r²SCAN with HSE06 band edges predicts that a calcium dopant on an yttrium site (Ca_Y) in YF3 [P-3c1] (remark: further charges may be stable) has a zero-phonon line for electron capture in charge state 0 of 7.95 eV, a structural relaxation energy after a defect of charge 0 captures an electron of 2.93 eV, an average phonon energy for electron capture in charge state 0 of 52 meV, a lower limit of the Huang-Rhys parameter for electron capture at q = 0 of 56.5, a classical energy barrier to non-radiative electron capture by the defect in charge state 0 of 2.15 eV and a luminescence band maximum for radiative capture of an electron by the defect with charge 0 of 5.02 eV.

r²SCAN+rVV10 with HSE06 band edges gives interstitial H in alpha-V2O5 [Pmmn] a zero-phonon line energy E_ZPL for capture of a hole by the defect with charge 0 of 2.45 eV, a lattice relaxation energy for hole capture by the 0 charge state of 0.31 eV, a peak emission energy E_em for hole capture at charge 0 (if radiative) of 2.15 eV and an emission linewidth at 300 K for hole capture by the 0 charge state of 0.40 eV.

r²SCAN with HSE06 band edges gives a germanium-on-tin antisite (Ge_Sn) in Sn3GeO8 [Immm] (Wyck. 4f, x/a = 0.25, y/b = 0.5, z/c = 0) a zero-phonon line for electron capture in charge state +1 of 2.36 eV, a structural relaxation energy after a defect of charge +1 captures an electron of 1.07 eV, an average phonon energy for electron capture in charge state +1 of 56 meV, a lower limit of the Huang-Rhys parameter for electron capture at q = +1 of 19.1, a classical energy barrier to non-radiative electron capture by the defect in charge state +1 of 0.38 eV and a luminescence band maximum for radiative capture of an electron by the defect with charge +1 of 1.28 eV.

r²SCAN with HSE06 band edges gives a selenium vacancy (V_Se) in Cu3GaAl2Se6 [C2] (Wyckoff 4c, x = 0.08, y = 0.12, z = 0.17) a zero-phonon line energy E_ZPL for capture of a hole by the defect with charge -1 of 1.37 eV, a lattice relaxation energy for hole capture by the -1 charge state of 0.16 eV, an average vibrational quantum for hole capture by a center of charge -1 of 23 meV, a HR factor S, lower limit (h⁺ capture, charge state -1) of 7.0, a classical hole capture barrier from the configuration coordinate diagram (initial charge -1) of 2.26 eV and a peak emission energy E_em for hole capture at charge -1 (if radiative) of 1.21 eV.

r²SCAN with HSE06 band edges gives a tin vacancy (V_Sn) in TiSn9O20 [C2/m] (Wyckoff position 4i (0.4, 0, 0.9)) a zero-phonon line for electron capture in charge state 0 of 1.84 eV and a structural relaxation energy after a defect of charge 0 captures an electron of 2.35 eV.

DD-RSH-CAM gives a bismuth dopant on a gallium site (Bi_Ga) in GaAs (remark: further charges may be stable) a zero-phonon line energy E_ZPL for capture of a hole by the defect with charge 0 of 0.91 eV, a lattice relaxation energy for hole capture by the 0 charge state of 0.18 eV, an average vibrational quantum for hole capture by a center of charge 0 of 24 meV, a HR factor S, lower limit (h⁺ capture, charge state 0) of 7.3, a classical hole capture barrier from the configuration coordinate diagram (initial charge 0) of 0.76 eV and a peak emission energy E_em for hole capture at charge 0 (if radiative) of 0.74 eV.

r²SCAN with HSE06 band edges predicts that a tellurium-on-fluorine antisite (Te_F) in Sr2TeF2 [I4/mmm] has a zero-phonon line for electron capture in charge state 0 of 2.05 eV, a structural relaxation energy after a defect of charge 0 captures an electron of 0.78 eV, an average phonon energy for electron capture in charge state 0 of 19 meV, a lower limit of the Huang-Rhys parameter for electron capture at q = 0 of 41.6, a classical energy barrier to non-radiative electron capture by the defect in charge state 0 of 0.51 eV and a luminescence band maximum for radiative capture of an electron by the defect with charge 0 of 1.27 eV.

r²SCAN with HSE06 band edges gives a zirconium dopant on an yttrium site (Zr_Y) in X2 phase Y2SiO5 (8f site at (0.14, 0.12, 0.84)) a zero-phonon line energy E_ZPL for capture of a hole by the defect with charge 0 of 5.41 eV, a lattice relaxation energy for hole capture by the 0 charge state of 1.26 eV, an average vibrational quantum for hole capture by a center of charge 0 of 68 meV, a HR factor S, lower limit (h⁺ capture, charge state 0) of 18.5, a classical hole capture barrier from the configuration coordinate diagram (initial charge 0) of 3.42 eV and a peak emission energy E_em for hole capture at charge 0 (if radiative) of 4.15 eV.

r²SCAN+rVV10 with HSE06 band edges predicts that a sulfur vacancy (V_S) in α-SnS (remark: further charges may be stable) has a zero-phonon line for electron capture in charge state +2 of 0.70 eV, a structural relaxation energy after a defect of charge +2 captures an electron of 0.60 eV, an average phonon energy for electron capture in charge state +2 of 10 meV, a lower limit of the Huang-Rhys parameter for electron capture at q = +2 of 62.2 and a classical energy barrier to non-radiative electron capture by the defect in charge state +2 of 0.00 eV.

r²SCAN with HSE06 band edges predicts that a strontium interstitial (Sr_i) in δ-SrSiO3 (remark: further charges may be stable) has a zero-phonon line energy E_ZPL for capture of a hole by the defect with charge +1 of 4.73 eV, a lattice relaxation energy for hole capture by the +1 charge state of 1.15 eV, an average vibrational quantum for hole capture by a center of charge +1 of 45 meV, a classical hole capture barrier from the configuration coordinate diagram (initial charge +1) of 2.79 eV, a peak emission energy E_em for hole capture at charge +1 (if radiative) of 3.58 eV and an emission linewidth at 300 K for hole capture by the +1 charge state of 0.64 eV.

r²SCAN with HSE06 band edges predicts that an oxygen interstitial (O_i) in post-aragonite BaCO3 (remark: further charges may be stable) has a zero-phonon line for electron capture in charge state -1 of 4.15 eV, a structural relaxation energy after a defect of charge -1 captures an electron of 1.92 eV, an average phonon energy for electron capture in charge state -1 of 87 meV, a lower limit of the Huang-Rhys parameter for electron capture at q = -1 of 22.0, a classical energy barrier to non-radiative electron capture by the defect in charge state -1 of 0.64 eV and a luminescence band maximum for radiative capture of an electron by the defect with charge -1 of 2.23 eV.

DD-RSH-CAM predicts that C on O's site in MgO [Fm-3m] has a zero-phonon line energy E_ZPL for capture of a hole by the defect with charge -1 of 5.21 eV, a lattice relaxation energy for hole capture by the -1 charge state of 1.24 eV, an average vibrational quantum for hole capture by a center of charge -1 of 74 meV, a HR factor S, lower limit (h⁺ capture, charge state -1) of 16.8, a classical hole capture barrier from the configuration coordinate diagram (initial charge -1) of 3.19 eV and a peak emission energy E_em for hole capture at charge -1 (if radiative) of 3.97 eV.

r²SCAN+rVV10 with HSE06 band edges predicts that a cesium-on-silver antisite (Cs_Ag) in CsAgCl2 [Cmcm] has a zero-phonon line for electron capture in charge state +1 of 3.11 eV, a structural relaxation energy after a defect of charge +1 captures an electron of 0.89 eV, an average phonon energy for electron capture in charge state +1 of 24 meV, a classical energy barrier to non-radiative electron capture by the defect in charge state +1 of 1.40 eV, a luminescence band maximum for radiative capture of an electron by the defect with charge +1 of 2.22 eV and an emission bandwidth at 300 K for electron capture by a center of charge +1 of 0.52 eV.

r²SCAN with HSE06 band edges gives F on O's site in Sc2Mo3O12 [Pbcn] (site 8d at 0.17 0.36 0.2) (remark: further charges may be stable) a zero-phonon line energy E_ZPL for capture of a hole by the defect with charge 0 of 4.09 eV, an average vibrational quantum for hole capture by a center of charge 0 of 91 meV and a peak emission energy E_em for hole capture at charge 0 (if radiative) of 2.97 eV.

r²SCAN with HSE06 band edges predicts that interstitial phosphorus (P_i) in α-Si3N4 [P31c] (remark: further charges may be stable) has a zero-phonon line energy E_ZPL for capture of a hole by the defect with charge -1 of 3.51 eV, a lattice relaxation energy for hole capture by the -1 charge state of 1.15 eV, an average vibrational quantum for hole capture by a center of charge -1 of 64 meV, a HR factor S, lower limit (h⁺ capture, charge state -1) of 18.0, a classical hole capture barrier from the configuration coordinate diagram (initial charge -1) of 1.20 eV and a peak emission energy E_em for hole capture at charge -1 (if radiative) of 2.35 eV.

r²SCAN+rVV10 with HSE06 band edges gives a magnesium vacancy (V_Mg) in MgCd4S5 [I-4] a zero-phonon line for electron capture in charge state -1 of 1.19 eV, a structural relaxation energy after a defect of charge -1 captures an electron of 0.52 eV, an average phonon energy for electron capture in charge state -1 of 18 meV, a lower limit of the Huang-Rhys parameter for electron capture at q = -1 of 29.2, a classical energy barrier to non-radiative electron capture by the defect in charge state -1 of 0.21 eV and a luminescence band maximum for radiative capture of an electron by the defect with charge -1 of 0.66 eV.

DFT-HSE06 predicts that Cr on Cd's site in zinc-blende CdTe [F-43m] has a zero-phonon line energy E_ZPL for capture of a hole by the defect with charge -1 of 1.33 eV, a lattice relaxation energy for hole capture by the -1 charge state of 0.16 eV, an average vibrational quantum for hole capture by a center of charge -1 of 17 meV, a HR factor S, lower limit (h⁺ capture, charge state -1) of 9.3, a classical hole capture barrier from the configuration coordinate diagram (initial charge -1) of 2.23 eV and a peak emission energy E_em for hole capture at charge -1 (if radiative) of 1.18 eV.

r²SCAN+rVV10 with HSE06 band edges predicts that a selenium interstitial (Se_i) in BaIn2Se4 [Fddd] has a zero-phonon line energy E_ZPL for capture of a hole by the defect with charge -2 of 1.48 eV, a lattice relaxation energy for hole capture by the -2 charge state of 0.46 eV, an average vibrational quantum for hole capture by a center of charge -2 of 14 meV, a HR factor S, lower limit (h⁺ capture, charge state -2) of 31.9, a classical hole capture barrier from the configuration coordinate diagram (initial charge -2) of 0.57 eV and a peak emission energy E_em for hole capture at charge -2 (if radiative) of 1.02 eV.

r²SCAN+rVV10 with HSE06 band edges gives a tellurium interstitial (Te_i) in Cu3TaTe4 [P-43m] (remark: further charges may be stable) a zero-phonon line for electron capture in charge state +1 of 1.07 eV, a structural relaxation energy after a defect of charge +1 captures an electron of 0.10 eV, an average phonon energy for electron capture in charge state +1 of 15 meV, a lower limit of the Huang-Rhys parameter for electron capture at q = +1 of 6.4, a classical energy barrier to non-radiative electron capture by the defect in charge state +1 of 2.40 eV and a luminescence band maximum for radiative capture of an electron by the defect with charge +1 of 0.97 eV.

DFT-HSE06 gives Ta on Ti's site in BaTiO3 [Amm2] (remark: further charges may be stable; By its imaginary polar vibration the perfect crystal would distort at 0 K, and these numbers are for the undistorted form) a zero-phonon line energy E_ZPL for capture of a hole by the defect with charge 0 of 3.45 eV, a lattice relaxation energy for hole capture by the 0 charge state of 0.84 eV, an average vibrational quantum for hole capture by a center of charge 0 of 81 meV, a HR factor S, lower limit (h⁺ capture, charge state 0) of 10.5, a classical hole capture barrier from the configuration coordinate diagram (initial charge 0) of 2.01 eV and a peak emission energy E_em for hole capture at charge 0 (if radiative) of 2.61 eV.

r²SCAN with HSE06 band edges predicts that a cobalt dopant on a tin site (Co_Sn) in cassiterite (SnO2) (remark: further charges may be stable) has a zero-phonon line for electron capture in charge state +1 of 2.05 eV, a structural relaxation energy after a defect of charge +1 captures an electron of 0.50 eV, an average phonon energy for electron capture in charge state +1 of 71 meV, a lower limit of the Huang-Rhys parameter for electron capture at q = +1 of 7.1, a classical energy barrier to non-radiative electron capture by the defect in charge state +1 of 1.18 eV and a luminescence band maximum for radiative capture of an electron by the defect with charge +1 of 1.54 eV.

r²SCAN with HSE06 band edges predicts that a nitrogen dopant on an oxygen site (N_O) in TmMoO4F [C2/m] (8j site at (0.21, 0.31, 0.16)) has a zero-phonon line for electron capture in charge state 0 of 2.73 eV, a structural relaxation energy after a defect of charge 0 captures an electron of 1.07 eV, an average phonon energy for electron capture in charge state 0 of 71 meV, a classical energy barrier to non-radiative electron capture by the defect in charge state 0 of 0.64 eV, a luminescence band maximum for radiative capture of an electron by the defect with charge 0 of 1.66 eV and an emission bandwidth at 300 K for electron capture by a center of charge 0 of 0.69 eV.

r²SCAN with HSE06 band edges gives an oxygen dopant on a phosphorus site (O_P) in BeSnAsP [I212121] (remark: further charges may be stable) a zero-phonon line for electron capture in charge state +1 of 1.20 eV, a structural relaxation energy after a defect of charge +1 captures an electron of 0.36 eV, an average phonon energy for electron capture in charge state +1 of 28 meV, a lower limit of the Huang-Rhys parameter for electron capture at q = +1 of 12.6, a classical energy barrier to non-radiative electron capture by the defect in charge state +1 of 0.49 eV and a luminescence band maximum for radiative capture of an electron by the defect with charge +1 of 0.84 eV.

r²SCAN with HSE06 band edges gives a gadolinium dopant on a silver site (Gd_Ag) in Ag2VO2(AsO4) [P-1] (Wyckoff position 2i (0.11, 0.39, 0.21)) (remark: further charges may be stable) a zero-phonon line energy E_ZPL for capture of a hole by the defect with charge +1 of 1.90 eV, a lattice relaxation energy for hole capture by the +1 charge state of 0.54 eV, an average vibrational quantum for hole capture by a center of charge +1 of 70 meV, a classical hole capture barrier from the configuration coordinate diagram (initial charge +1) of 0.85 eV, a peak emission energy E_em for hole capture at charge +1 (if radiative) of 1.36 eV and an emission linewidth at 300 K for hole capture by the +1 charge state of 0.49 eV.